DFT results

Nb2Po4OCl10 in P-1 / r2SCAN+rVV10 / O NQCC (absolute value): 0.604 MHz / highest O NQR frequency: 0.178 MHz
Cs2BaO4 in I-42d / r²SCAN / Ba NQCC (absolute value): 68.4 MHz / highest Ba NQR frequency: 34.2 MHz / oxygen electric field gradient (V_zz): 29.5 ×10²¹ V/m² / η of the EFG at O: 0.07 / O NQCC (absolute value): 18.2 MHz / highest O NQR frequency: 5.47 MHz
ZnEuGe in P6_3/mmc / r²SCAN / Zn NQCC (absolute value): 24.7 MHz / highest Zn NQR frequency: 7.40 MHz / germanium electric field gradient (V_zz): -3.06 ×10²¹ V/m² / η of the EFG at Ge: 0.00 / Ge NQCC (absolute value): 14.5 MHz / highest Ge NQR frequency: 2.41 MHz
ZrBaTeO6 in P-31c / r²SCAN / O NQCC (absolute value): 6.10 MHz / highest O NQR frequency: 1.82 MHz